Computed values

compound; functional; volume change on forming from the elements [%]; heat of formation [eV/atom]; energy above competing phases [eV/atom]
Cu3Sn in which Pd and Ga respectively replace 6 of 30 Cu and 2 of 10 Sn atoms; r2SCAN meta-GGA; -9.52; -0.139; 0.058